Task: estimate the BLYP result for trigonal Sr₅Nb₄O₁₅ (P3̄c1, no. 165).
Answer: volume of the conventional unit cell 676.8 Å³ and number of formula units Z 2

Task: estimate the CHGNet 0.3.0 (machine-learned potential) result for CuFe2IO6 (R3) (remark: not the ground state).
Answer: volume of the conventional unit cell (hexagonal axes) 346.5 Å³, number of atoms in the cell 30 and volume per atom 11.55 Å³

Q: What does PET-OMAD-S (machine-learned potential) give for C54 titanium digermanide?
A: The volume of the conventional unit cell is 371.6 Å³, the number of formula units Z is 8 and the volume per atom is 15.48 Å³.

Q: What does vdW-DF2 give for MgHfCoGa (F-43m)?
A: The volume of the conventional unit cell is 271.5 Å³ and the number of atoms in the cell is 16.